According to r²SCAN+rVV10, a Sn (100) [I4₁/amd]/LaLuO₃ (100) [Pnma] junction (remark: this method failed a lab check: work of separation) has a separation work of 0.949 J/m^2.
According to r²SCAN+U, Ni₃IrO₅ (space group Cmcm) has an average volume per atom of 10.5 Å³ per atom.
At the r²SCAN+rVV10 level, Ba₆GeO₂ (space group C2/m) shows an O quadrupolar coupling constant CQ (absolute value) of 0.770 MHz and an O NQR frequency ν_NQR (highest line) of 0.225 MHz.
According to DFT-r2SCAN, Zr₂InAs (space group Cm) has an average volume per atom of 22.5 Å³ per atom.